When CsKTe in P42/mmc is calculated with HSE06 hybrid DFT, the unit cell volume (6 atoms) is 322.6 Å³ and the volume per atom is 53.77 Å³.
We ran r2SCAN+rVV10 on YBiO in P2/m and found that its unit cell volume is 1590 Å³ and its number of atoms in the cell is 72.
When Mg2ZnO3 in P-3m1 is calculated with MACE-MPA-0 (machine-learned potential), the unit cell volume (6 atoms) is 58.97 Å³ and the volume per atom is 9.828 Å³.
We ran GFN1-xTB (tight binding) on ordered W0.5Mo0.5SSe in P3m1 and found that its unit cell volume is 109.9 Å³ and its number of atoms in the cell is 6.
When PbCdS2 in P4/mmm is calculated with rVV10, the unit cell volume (4 atoms) is 97.90 Å³.
We ran HSE06 hybrid DFT on Ag6PNbS8 in P-4m2 and found that its unit cell volume (Z = 1) is 493.6 Å³.
When Cs3AuTe2 in R-3c is calculated with r2SCAN+rVV10, the unit cell volume (hexagonal axes, 36 atoms) is 1824 Å³.
We ran HSE06 hybrid DFT on K2NaInAs2 in Ibam and found that its unit cell volume is 709.2 Å³ and its number of atoms in the cell is 24.
When Cu2SiTe3 in Imm2 is calculated with r2SCAN+rVV10, the unit cell volume (12 atoms) is 307.7 Å³.
When CaGa2As2 in R-3m is calculated with DFT (PBE), the unit cell volume (hexagonal axes) is 355.9 Å³ and the number of atoms in the cell is 15.
When 1T-PdS2 is calculated with rVV10, the unit cell volume is 54.76 Å³ and the number of atoms in the cell is 3.
When InGa2Al3As5P in Cm is calculated with DFT (PBEsol), the unit cell volume is 555.0 Å³, the number of formula units Z is 2 and the volume per atom is 23.13 Å³.
When GeSiO4 in I-4m2 is calculated with rigid-ion Morse (force field), the unit cell volume is 114.9 Å³ and the number of formula units Z is 2.
When NaAc2RuSe6 in Fm-3m is calculated with r2SCAN meta-GGA (remark: not the ground state), the unit cell volume (Z = 4) is 1027 Å³.
We ran r2SCAN meta-GGA on CsHf2TaS6 in P63/mcm and found that its unit cell volume is 576.8 Å³ and its number of atoms in the cell is 20.
When Ac2SnTe in P4/mmm is calculated with r2SCAN meta-GGA, the unit cell volume is 156.6 Å³ and the number of formula units Z is 1.
We ran r2SCAN meta-GGA on In4Sb3Bi in P-43m and found that its unit cell volume (8 atoms) is 288.5 Å³.
When ordered K0.5Na0.5CuTe0.25Se0.75 in Cm is calculated with HSE06 hybrid DFT, the unit cell volume (24 atoms) is 563.5 Å³.
We ran DFT-LDA on Ge3Si in R3m and found that its unit cell volume (hexagonal axes) is 263.3 Å³ and its number of formula units Z is 3.
We ran vdW-DF-C09 on Rh4NiAl5 in P4/mmm and found that its unit cell volume is 130.8 Å³ and its number of formula units Z is 1.
When ordered Mg0.75Zn0.25Se in P3m1 is calculated with MACE-MPA-0+D3(BJ) (machine-learned potential), the unit cell volume (8 atoms) is 202.4 Å³ and the volume per atom is 25.29 Å³.
We ran rev-vdW-DF2 on LaBTe3 in R32 and found that its unit cell volume (hexagonal axes, 15 atoms) is 543.1 Å³.
We ran PET-OMat-S (machine-learned potential) on Ga2AlN2As in Imm2 and found that its unit cell volume (Z = 2) is 176.5 Å³.
We ran DFT (PBE) on Cd2Zn2S3Se in Pm and found that its unit cell volume is 191.2 Å³ and its number of formula units Z is 1.